{"formula": "tetragonal Pb2ZrTiO6(110) [perovskite (100)]/cubic TiPtGe(100) junction", "xc": "r2SCAN+rVV10 with HSE06 band edges", "VBO (Pb2ZrTiO6 − TiPtGe) [eV]": -2.47}
{"formula": "cubic K2Pt(111)/orthorhombic LaGaO3(110) junction", "xc": "r2SCAN+rVV10 with HSE06 band edges", "VBO (K2Pt − LaGaO3) [eV]": 3.09, "CBO (K2Pt − LaGaO3) [eV]": -0.585}